Computed values

the β-AlGaO3/β-Al1.25Ga0.75O3 heterojunction grown on β-Al1.25Ga0.75O3(001) was studied in a dielectric-dependent hybrid + SOC (remark: this method failed a lab check: barrier for holes), where its hole barrier from the first layer into the second equals 0.071 eV.
the β-Al0.25Ga1.75O3/β-AlGaO3 heterojunction grown on β-Ga2O3(010) was studied in a dielectric-dependent hybrid + SOC (remark: this method failed a lab check: barrier for holes), where its hole barrier from the first layer into the second equals 0.052 eV.
Ge/Zn0.5Cd0.5S on Ge(110) was studied in HSE06 + SOC, where its hole barrier from the first layer into the second equals 2.03 eV, its calculated first layer's gap equals 0.716 eV and its calculated second layer's gap equals 2.54 eV.
the AlAs0.0625P0.4375Sb0.5/indium phosphide heterojunction grown on InP(001) was studied in HSE06 + SOC, where its hole barrier from the first layer into the second equals 0.351 eV, its calculated first layer's gap equals 1.402 eV and its calculated second layer's gap equals 1.384 eV.
Ge/Zn0.9375Mg0.0625Se on Ge(110) was studied in HSE06 + SOC, where its hole barrier from the first layer into the second equals 1.623 eV, its calculated first layer's gap equals 0.716 eV and its calculated second layer's gap equals 2.373 eV.
Within HSE06 + SOC, In0.5625Ga0.4375P/GaP0.625Sb0.375 on In0.0625Al0.9375P(001) is found to have a hole barrier from the first layer into the second of -0.862 eV, a calculated first layer's gap of 1.890 eV and a calculated second layer's gap of 0.996 eV.
Within a dielectric-dependent hybrid + SOC, PbHfO3/SrZr0.75Sn0.25O3 on PbHfO3(001) is found to have a hole barrier from the first layer into the second of 1.302 eV, a calculated first layer's gap of 3.484 eV and a calculated second layer's gap of 6.196 eV.
Within a dielectric-dependent hybrid + SOC, β-Al0.25Ga1.75O3/β-AlGaO3 on β-AlGaO3(001) (remark: this method failed a lab check: barrier for holes) is found to have a hole barrier from the first layer into the second of 0.110 eV.
Within a dielectric-dependent hybrid + SOC, CaSn0.75Ti0.25O3/K0.5Ag0.5Ta0.75Sb0.25O3 on K0.5Ag0.5Ta0.75Sb0.25O3(001) is found to have a hole barrier from the first layer into the second of -0.636 eV, a calculated first layer's gap of 5.451 eV and a calculated second layer's gap of 3.874 eV.
Within a dielectric-dependent hybrid + SOC, the YSc0.25In0.75O3/Ba0.5Sr0.5TiO3 heterojunction grown on Ba0.5Sr0.5TiO3(001) is found to have a hole barrier from the first layer into the second of -0.218 eV, a calculated first layer's gap of 5.49 eV and a calculated second layer's gap of 3.29 eV.